Simulation summary

Zr3NbSi4C8 (space group Pm), neutral Si vacancy (site 4 of 4), 32-atom cell by HSE06 (remark: doubtful: the average over energy may be far from the value at the Fermi level itself, and can even change the other way) → mean density of states in a window of roughly ±0.4 eV centred on EF 0.104 states/eV per atom
Zr4AuC2As (space group P-6m2, No. 187) by SCAN+rVV10 → mean density of states in a window of roughly ±0.4 eV centred on EF 0.480 states/eV per atom
Ca2Pd3Ga (space group R-3m), Ta substituting for Ca, 25% Ta by LDA → mean density of states in a window of roughly ±0.4 eV centred on EF 0.674 states/eV per atom
6R-TaSe2, substitutional titanium on the tantalum site (Ti_Ta) (site 1 of 2), 1 out of 8 by PBEsol (remark: doubtful: the cells may differ in a second way, such as a distortion that only some of them made, so their differences needn't come from the stated change) → mean density of states in a window of roughly ±0.4 eV centred on EF 0.549 states/eV per atom
Mg4RhNi intermetallic (space group I422, No. 97), neutral oxygen at an interstitial site (O_i), 24-atom supercell by HSE06 → mean density of states in a window of roughly ±0.4 eV centred on EF 0.283 states/eV per atom
SmAsTe (space group Pnma, No. 62) by PBEsol → mean density of states in a window of roughly ±0.4 eV centred on EF 2.567 states/eV per atom, spin polarisation near the Fermi level 87.34 %, largest atomic spin magnetic moment 5.404 μB
PtPd2Cu9 (space group I4/mmm), I4/mmm order with 67% unlike pairs by N12 → mean density of states in a window of roughly ±0.4 eV centred on EF 0.329 states/eV per atom
La2AuGa7 (space group P-4m2), Ag substituting for Au, 1 in 4 by OFR2 → mean density of states in a window of roughly ±0.4 eV centred on EF 0.305 states/eV per atom
Ag8InSbBi2 (space group P-4m2, No. 115), superlattice with a 2 + 2 repeat by r²SCAN → mean density of states in a window of roughly ±0.4 eV centred on EF 0.307 states/eV per atom
Ca2RhPt3Si4 (calcium rhodium platinum silicide) (space group C222, No. 21) by PBEsol → mean density of states in a window of roughly ±0.4 eV centred on EF 0.387 states/eV per atom
Nb2V2C3 (niobium vanadium carbide) (space group R3m, No. 160), substitutional manganese on the niobium site (Mn_Nb) (6-fold site), 1 out of 8 by PBEsol → mean density of states in a window of roughly ±0.4 eV centred on EF 0.563 states/eV per atom
AuSbAs (space group P2_13, No. 198), at 1 GPa by MS1 → mean density of states in a window of roughly ±0.4 eV centred on EF 0.375 states/eV per atom
La2Y4Li5Cu intermetallic (space group I4/mmm, No. 139) by r²SCAN → mean density of states in a window of roughly ±0.4 eV centred on EF 1.046 states/eV per atom
FeRhNi6 intermetallic (space group P-6m2, No. 187) by HSE06 (remark: doubtful: the cells may be in different spin or electronic states, so their differences needn't come from the stated change) → mean density of states in a window of roughly ±0.4 eV centred on EF 0.330 states/eV per atom, spin polarisation near the Fermi level -40.32 %
C18H8N4Te2 (space group C2/m, No. 12), +2% (001) biaxial strain, out-of-plane dimension fixed by rVV10 → mean density of states in a window of roughly ±0.4 eV centred on EF 0.150 states/eV per atom, strain-induced change in total energy 1.083 meV/atom, average in-plane stress (σxx + σyy)/2 (tensile > 0) 0.696 GPa
ZrTiAgCu (space group P4mm) by r²SCAN → mean density of states in a window of roughly ±0.4 eV centred on EF 0.579 states/eV per atom, largest normal-mode wavenumber at the simulation cell's Brillouin-zone center 271.8 1/cm, alloy formation enthalpy from the P4mm parent compounds Ti2AgCu and Zr2AgCu 16.16 meV/atom
TaTiNb4Mo6 intermetallic (space group Cmmm, No. 65), superlattice with a 1 + 1 repeat by WC → mean density of states in a window of roughly ±0.4 eV centred on EF 0.896 states/eV per atom
MnP-type NiSi (space group Pnma) by LDA (VWN) → mean density of states in a window of roughly ±0.4 eV centred on EF 0.282 states/eV per atom
Sn3CdTe4 (tin cadmium telluride) (space group Cmmm, No. 65) by r²SCAN → mean density of states in a window of roughly ±0.4 eV centred on EF 0.164 states/eV per atom, Hill-averaged shear modulus GH 22.64 GPa, VRH Young's modulus 58.39 GPa, Poisson's ratio from the Hill-averaged bulk and shear moduli 0.289, longitudinal wave velocity of the polycrystalline aggregate 3.425 km/s, vt (polycrystal) 1.865 km/s
CuPtSb (copper platinum antimonide) (space group Cmce, No. 64) by r2SCAN+D3(BJ) → mean density of states in a window of roughly ±0.4 eV centred on EF 0.357 states/eV per atom
Hf2TiS2Se4 (space group P-3m1, No. 164) by LDA (remark: doubtful: the average over energy may be far from the value at the Fermi level itself, and can even change the other way) → mean density of states in a window of roughly ±0.4 eV centred on EF 0.255 states/eV per atom
FeAl5 intermetallic (space group P-62m, No. 189), antiferromagnetic order between adjacent (10-10) planes by LDA → mean density of states in a window of roughly ±0.4 eV centred on EF 0.496 states/eV per atom, largest atomic spin magnetic moment 0.000 μB
B1 InAs by HSE12 → mean density of states in a window of roughly ±0.4 eV centred on EF 0.410 states/eV per atom
YZrTiNi9 intermetallic (space group R3m, No. 160), ε_biax = +2% in the (0001) plane by HSE06 → mean density of states in a window of roughly ±0.4 eV centred on EF 0.644 states/eV per atom, strain-induced change in total energy 9.556 meV/atom, average in-plane stress (σxx + σyy)/2 (tensile > 0) 5.658 GPa